tetragonal BiAl₂Pd₉ (P4/mmm) by r²SCAN -> average interband ε₂ between 800 and 2500 nm 42
orthorhombic IrNiSi₂ (Pmm2) by r²SCAN -> average interband ε₂ between 800 and 2500 nm 14
orthorhombic Pt₅Pd₂Hf (Fmmm) by r²SCAN -> average interband ε₂ between 800 and 2500 nm 61
trigonal Ga₂Hf₄CN (P3̄m1) by r²SCAN -> average interband ε₂ between 800 and 2500 nm 24
monoclinic GaAu₁₁Ca (C2/m) by r²SCAN -> average interband ε₂ between 800 and 2500 nm 46
monoclinic Au₈Mg₂Ca (C2/m) by r²SCAN -> average interband ε₂ between 800 and 2500 nm 49
tetragonal RhFe₅ (P4/mmm) by r²SCAN -> average interband ε₂ between 800 and 2500 nm 32
tetragonal Sn₃MgBa (I4mm) by r²SCAN -> average interband ε₂ between 800 and 2500 nm 18
monoclinic Y₄GeTeS₂ (P2/m) by r²SCAN -> average interband ε₂ between 800 and 2500 nm 7.9
tetragonal CuTi₂Sb₃ (P4̄m2) by r²SCAN -> average interband ε₂ between 800 and 2500 nm 26
orthorhombic La₂GeN (Cmcm) by r²SCAN -> average interband ε₂ between 800 and 2500 nm 18
orthorhombic La₂Li₂Si₃ (Cmcm) by r²SCAN -> average interband ε₂ between 800 and 2500 nm 19
Hf2In (I4/mmm) by r²SCAN -> average interband ε₂ between 800 and 2500 nm 20
hexagonal SnGa₂In₃Ba₅ (P6̄m2) by r²SCAN -> average interband ε₂ between 800 and 2500 nm 23
monoclinic La₄As₂PSe (P2/m) by r2SCAN+rVV10 -> average interband ε₂ between 800 and 2500 nm 0.55
NbV2Ga2 (P4/mbm) by r²SCAN -> average interband ε₂ between 800 and 2500 nm 36